Calculated properties

Task: estimate the r²SCAN result for NbW2S3Se3 [Cm, monoclinic].
Answer: density of states within about 0.2 eV of the Fermi level 0.312 states/eV per atom

Task: estimate the r²SCAN+U result for silver nickel palladium fluoride (Ag2NiPdF6) [P-1, triclinic].
Answer: elastic constant (C24) 4.4 GPa, elastic constant (C25) 0.9 GPa, elastic constant (C26) -12.0 GPa, elastic constant (C34) 4.0 GPa, elastic constant (C35) 16.6 GPa and elastic constant (C36) -1.6 GPa

Task: estimate the r²SCAN+rVV10 result for Ga3Cu3Te4Se2 [Cc, monoclinic].
Answer: energy above hull 17 meV/atom, cohesive energy 3.46 eV/atom, density 5.90 g/cm³ and formation energy with spin-orbit coupling -0.377 eV/atom

Task: estimate the r²SCAN+rVV10 and r²SCAN result for strontium calcium sulfide (Sr2CaS3) [P-3m1, trigonal].
Answer: mean longitudinal polar phonon 39 meV